Computed values

WMo6 in R-3 by EAM (force field) -> volume of the unit cell (hexagonal axes, Z = 3) 329.6 Å³
Mg2ZnS3 in P-3m1 by PBEsol -> volume of the unit cell 101.1 Å³, number of formula units Z 1
La3RhSe2 in I4/mmm by PET-OMat-S (machine-learned potential) -> cell volume 336.7 Å³, number of atoms in the cell 12
Al2Te3 in Cmc21 by HSE06 -> volume of the conventional unit cell (20 atoms) 655.6 Å³
HfZrTa2Ge2 in I4mm by r²SCAN -> unit cell volume 221.0 Å³, number of atoms in the cell 12, volume per atom 18.42 Å³
ScIn2GaO6 in R3 by MACE-MPA-0+D3(BJ) (machine-learned potential) -> unit cell volume (hexagonal axes, 30 atoms) 355.6 Å³
BaSrBi4O12 in C2/m by r²SCAN -> volume of the unit cell 606.2 Å³, number of atoms in the cell 36
D019 trititanium aluminide by r²SCAN -> unit cell volume 132.5 Å³, number of formula units Z 2